Calculations on Ni6PtGa (P-6m2) with r²SCAN yield a sizes of spin moments (with spin-orbit coupling, Ni) of 0.58 μB, a sizes of spin moments (with spin-orbit coupling, Pt) of 0.32 μB and a net spin moment (with spin-orbit coupling) of 3.43 μB per formula unit.
With r2SCAN+rVV10, we obtain for NpPuO6 (P-1) a sizes of spin moments (with spin-orbit coupling, Np) of 0.78 μB and a sizes of spin moments (with spin-orbit coupling, Pu) of 1.58 μB.
With r²SCAN, we obtain for NiRh2Pt (I-4m2) a sizes of spin moments (with spin-orbit coupling, Ni) of 0.93 μB, a sizes of spin moments (with spin-orbit coupling, Rh) of 0.36 μB, a sizes of spin moments (with spin-orbit coupling, Pt) of 0.16 μB and a net spin moment (with spin-orbit coupling) of 1.70 μB per formula unit.
With r²SCAN, we obtain for MgCoNiSn (F-43m) a sizes of spin moments (with spin-orbit coupling, Co) of 1.37 μB, a sizes of spin moments (with spin-orbit coupling, Ni) of 0.28 μB and a net spin moment (with spin-orbit coupling) of 1.44 μB per formula unit.
With r²SCAN, we obtain for WMn2Pd9 (P4/mmm) a sizes of spin moments (with spin-orbit coupling, Mn) of 4.22 μB.
With r²SCAN, we obtain for Nb2VTe4 (C2/m) a sizes of spin moments (with spin-orbit coupling, V) of 2.32 μB.
With r²SCAN, we obtain for CeMgPt (P-62m) a sizes of spin moments (with spin-orbit coupling, Ce) of 0.97 μB and a net spin moment (with spin-orbit coupling) of 1.17 μB per formula unit.
With r2SCAN+U, we obtain for SrCrAmNbO6 (F-43m) a sizes of spin moments (with spin-orbit coupling, Cr) of 2.29 μB, a sizes of spin moments (with spin-orbit coupling, Am) of 6.14 μB and a net spin moment (with spin-orbit coupling) of 3.86 μB per formula unit.
Calculations on Sc6CoPt5 (Cmmm) with r²SCAN yield a sizes of spin moments (with spin-orbit coupling, Co) of 1.69 μB.
Calculations on TlMo2O2Cl7 (P-1) with r2SCAN+U+rVV10 yield a sizes of spin moments (with spin-orbit coupling, Mo) of 0.40 μB.
Calculations on RbUPuO6 (C2/m) with r²SCAN yield a sizes of spin moments (with spin-orbit coupling, Pu) of 2.54 μB and a net spin moment (with spin-orbit coupling) of 2.84 μB per formula unit.
Calculations on La21Co8Sn7C12 (Fm-3m) with r²SCAN yield a sizes of spin moments (with spin-orbit coupling, Co) of 0.33 μB and a net spin moment (with spin-orbit coupling) of 3.54 μB per formula unit.
Calculations on Zr2Co2Ir (Immm) with r²SCAN yield a sizes of spin moments (with spin-orbit coupling, Co) of 0.68 μB.
Calculations on KTl2VCl5 (Immm) with r2SCAN+U+rVV10 yield a sizes of spin moments (with spin-orbit coupling, V) of 2.42 μB.
Calculations on Os2NBr8 (C2/m) with r2SCAN+rVV10 yield a sizes of spin moments (with spin-orbit coupling, Os) of 0.25 μB.
Calculations on Rb2Hg(HF2)F4 (C2/m) with r²SCAN yield a sizes of spin moments (with spin-orbit coupling, Hg) of 0.33 μB.